Simulation summary

formula; functional; remark; result
6H-SiC(0001̄)–NbRh₃ interface; r2SCAN with HSE06 band edges; this method failed its lab check; "electron barrier height 0.57 eV; hole barrier height 2.34 eV"
P-3m1 Ni2In3(01-11) on I4/mmm MoSi2(001), fit 3; r2SCAN+rVV10; -; "work of separation W_sep 2.52 J m-2; shortest interatomic distance across the interface 2.34 Å; junction contact potential -0.307 eV"